Calculated properties

crystal  space group  case  method  remark  S (300 K, doping 1e+18 cm⁻³) [uV/K]  S (300 K, doping 1e+19 cm⁻³) [uV/K]  S (300 K, doping 1e+20 cm⁻³) [uV/K]  S (300 K, doping 1e+21 cm⁻³) [uV/K]
Ag4(SO4)Te  P213  holes  HSE06 + SOC  The holes are so heavy that they may hop rather than move in bands, which the calculation assumes  699  500  302  108